Computed values

Calculations on pyrite-type ruthenium diselenide with DFT (PBEsol) yield a volume of the unit cell of 207.4 Å³ and a number of formula units Z of 4.